{"formula": "SrZnSi", "sg": "P6_3/mmc, hexagonal", "case": "conduction-band electrons", "xc": "r2SCAN + spin-orbit coupling", "remark": "The undoped crystal's own electrons and holes change the coefficient by 10 μV/K or more up to 10²¹ per cm³ at 300 K, up to 10²¹ at 600 K and up to 10²¹ at 900 K, and the second set's often at heavier doping and lower temperature too. Those values hang on the overlap, and on giving electrons and holes the same relaxation time. r2SCAN can close a real gap. HSE06 gives these bands no gap", "S (300 K, doping 1e+21 cm⁻³) [μV/K]": -13}
{"formula": "InAlTeO6", "sg": "P-31c, trigonal", "case": "conduction-band electrons", "xc": "r2SCAN + spin-orbit coupling", "S (300 K, doping 1e+18 cm⁻³) [μV/K]": -341, "S (300 K, doping 1e+19 cm⁻³) [μV/K]": -158, "S (300 K, doping 1e+20 cm⁻³) [μV/K]": -43}
{"formula": "Na(H3PO4)(HSO4)", "sg": "P2_1, monoclinic", "case": "p-type carriers", "xc": "HSE06 + spin-orbit coupling", "remark": "The holes are so heavy that they may hop rather than move in bands, which the calculation assumes", "S (300 K, doping 1e+18 cm⁻³) [μV/K]": 800, "S (300 K, doping 1e+19 cm⁻³) [μV/K]": 601, "S (300 K, doping 1e+20 cm⁻³) [μV/K]": 403, "S (300 K, doping 1e+21 cm⁻³) [μV/K]": 204}
{"formula": "Y3Au3Sb4", "sg": "I-43d, cubic", "case": "conduction-band electrons", "xc": "HSE06 + spin-orbit coupling", "S (300 K, doping 1e+18 cm⁻³) [μV/K]": -403, "S (300 K, doping 1e+19 cm⁻³) [μV/K]": -215, "S (300 K, doping 1e+20 cm⁻³) [μV/K]": -100, "S (300 K, doping 1e+21 cm⁻³) [μV/K]": -31}
{"formula": "ZnGe(PO4)2", "sg": "C2/m, monoclinic", "case": "conduction-band electrons", "xc": "HSE06 + spin-orbit coupling", "S (300 K, doping 1e+18 cm⁻³) [μV/K]": -388, "S (300 K, doping 1e+19 cm⁻³) [μV/K]": -199, "S (300 K, doping 1e+20 cm⁻³) [μV/K]": -62}
{"formula": "marcasite-type FeP2", "sg": "Pnnm", "case": "holes", "xc": "HSE06 + spin-orbit coupling", "S (300 K, doping 1e+18 cm⁻³) [μV/K]": 555, "S (300 K, doping 1e+19 cm⁻³) [μV/K]": 359, "S (300 K, doping 1e+20 cm⁻³) [μV/K]": 181, "S (300 K, doping 1e+21 cm⁻³) [μV/K]": 90}
{"formula": "Ba2Ca2P2S", "sg": "I4/mmm", "case": "electrons", "xc": "HSE06 + spin-orbit coupling", "S (300 K, doping 1e+18 cm⁻³) [μV/K]": -384, "S (300 K, doping 1e+19 cm⁻³) [μV/K]": -197, "S (300 K, doping 1e+20 cm⁻³) [μV/K]": -66}
{"formula": "magnesium fluorosulfate", "sg": "P-3, trigonal", "case": "conduction-band electrons", "xc": "HSE06 + spin-orbit coupling", "S (300 K, doping 1e+18 cm⁻³) [μV/K]": -424, "S (300 K, doping 1e+19 cm⁻³) [μV/K]": -232, "S (300 K, doping 1e+20 cm⁻³) [μV/K]": -79}
{"formula": "Cs3(B12H12)Br", "sg": "R-3m", "case": "electrons", "xc": "r2SCAN + spin-orbit coupling", "S (300 K, doping 1e+18 cm⁻³) [μV/K]": -381, "S (300 K, doping 1e+19 cm⁻³) [μV/K]": -192, "S (300 K, doping 1e+20 cm⁻³) [μV/K]": -62}
{"formula": "C6H4BrCu2N5", "sg": "Cc, monoclinic", "case": "p-type carriers", "xc": "r2SCAN + spin-orbit coupling", "remark": "The undoped crystal's own electrons and holes change the coefficient by 10 μV/K or more up to 10¹⁸ per cm³ at 900 K, and the second set's often at heavier doping and lower temperature too. Those values hang on the gap, and on giving electrons and holes the same relaxation time. r2SCAN usually makes a gap too narrow", "S (300 K, doping 1e+18 cm⁻³) [μV/K]": 674, "S (300 K, doping 1e+19 cm⁻³) [μV/K]": 476, "S (300 K, doping 1e+20 cm⁻³) [μV/K]": 278, "S (300 K, doping 1e+21 cm⁻³) [μV/K]": 85}
{"formula": "ordered Mg0.75Zn0.25O", "sg": "P4/mmm, tetragonal", "case": "conduction-band electrons", "xc": "HSE06 + spin-orbit coupling", "S (300 K, doping 1e+18 cm⁻³) [μV/K]": -355, "S (300 K, doping 1e+19 cm⁻³) [μV/K]": -170, "S (300 K, doping 1e+20 cm⁻³) [μV/K]": -48}
{"formula": "C16H14K2N6O5", "sg": "C2, monoclinic", "case": "p-type carriers", "xc": "r2SCAN + spin-orbit coupling", "remark": "The holes are so heavy that they may hop rather than move in bands, which the calculation assumes", "S (300 K, doping 1e+18 cm⁻³) [μV/K]": 732, "S (300 K, doping 1e+19 cm⁻³) [μV/K]": 533, "S (300 K, doping 1e+20 cm⁻³) [μV/K]": 335, "S (300 K, doping 1e+21 cm⁻³) [μV/K]": 137}